DFT results

According to r2SCAN+rVV10, monoclinic La₄N₂Te₃ (No. 15) has a volume of the conventional unit cell (Z = 4) of 1034 Å³ and a volume per atom of 28.73 Å³.

At the DFT (PBEsol) level, orthorhombic PbF₂ shows a volume of the conventional unit cell of 188.8 Å³ and a number of formula units Z of 4.

According to DFT (r2SCAN), orthorhombic MgZr₂O₅ (No. 63) has a volume of the conventional unit cell of 431.4 Å³ and a number of formula units Z of 4.

According to vdW-DF-cx, NbWS4 (P-6m2) has a volume of the conventional unit cell (Z = 1) of 109.9 Å³.

At the hybrid DFT (HSE06) level, orthorhombic ScAgAl (No. 38) shows a volume of the conventional unit cell of 114.0 Å³ and a number of atoms in the cell of 6.

At the MACE-MPA-0 (machine-learned potential) level, hexagonal Pd₆Ge₂Si (No. 189) shows a volume of the conventional unit cell (Z = 1) of 135.8 Å³.

According to DFT (PBE), tetragonal YB₄ (No. 127) has a volume of the conventional unit cell (Z = 4) of 202.8 Å³.

At the r2SCAN+rVV10 level, orthorhombic Sr₃Al₂N₄ (No. 52) shows a volume of the conventional unit cell of 558.4 Å³, a number of atoms in the cell of 36 and a volume per atom of 15.51 Å³.

According to r2SCAN+U, orthorhombic NiTi(PO₄)₂ (No. 58) has a volume of the conventional unit cell (Z = 2) of 259.2 Å³.

At the SevenNet-0 (machine-learned potential) level, rhombohedral Sr₃Ta₂O₈ (No. 166) shows a volume of the conventional unit cell (hexagonal axes, Z = 3) of 637.1 Å³.

According to MACE-MPA-0 (machine-learned potential), hcp Cs (remark: doubtful: it relaxed to a cell whose proportions differ from the given one's by over 8%) has a volume of the conventional unit cell of 280.9 Å³, a number of atoms in the cell of 2 and a volume per atom of 140.4 Å³.

According to DFT (PBEsol), cubic MgScIr₄ (No. 216) has a volume of the conventional unit cell of 390.4 Å³ and a number of atoms in the cell of 24.

According to DFT (r2SCAN), Pt7Al3O6 (P-3m1) has a volume of the conventional unit cell of 188.5 Å³, a number of formula units Z of 1 and a volume per atom of 11.78 Å³.

According to hybrid DFT (HSE06), monoclinic Zn₂HgSe₂Te (No. 8) has a volume of the conventional unit cell (Z = 2) of 323.2 Å³ and a volume per atom of 26.94 Å³.

At the DFT (r2SCAN) level, monoclinic MgCdZn₂O₄ (No. 6) shows a volume of the conventional unit cell (8 atoms) of 102.6 Å³.

According to PBEsol+D3, tetragonal InGa₂PAs₂ (No. 119) has a volume of the conventional unit cell (Z = 2) of 282.5 Å³.

At the r2SCAN+rVV10 level, monoclinic VCrCl₄I₂ (No. 12) (remark: not the ground state) shows a volume of the conventional unit cell of 453.9 Å³ and a number of atoms in the cell of 16.

According to PET-MAD-S 1.6 (machine-learned potential), monoclinic YAlSc₄In₂N₈ (No. 12) has a volume of the conventional unit cell (Z = 2) of 375.7 Å³ and a volume per atom of 11.74 Å³.

According to SevenNet-l3i5+D3(BJ) (machine-learned potential), tetragonal ZnSnO₂ (No. 107) has a volume of the conventional unit cell (8 atoms) of 131.0 Å³ and a volume per atom of 16.37 Å³.

At the PET-OMat-S (machine-learned potential) level, Ru2Cu3PtAl6 (P4/mmm) shows a volume of the conventional unit cell of 163.7 Å³, a number of atoms in the cell of 12 and a volume per atom of 13.64 Å³.

According to r2SCAN+rVV10, trigonal InAlBi₂ (No. 143) has a volume of the conventional unit cell of 2307 Å³, a number of formula units Z of 18 and a volume per atom of 32.04 Å³.

At the MACE-MPA-0 (machine-learned potential) level, monoclinic Hf₂ZrSiO₈ (No. 3) shows a volume of the conventional unit cell (Z = 1) of 154.9 Å³.

At the PET-OMAD-S (machine-learned potential) level, trigonal CdZn₅S₃Te₃ (No. 156) shows a volume of the conventional unit cell (Z = 1) of 292.3 Å³.

According to N12, Sc6GaN7 (I4/mmm) has a volume of the conventional unit cell (Z = 2) of 302.2 Å³.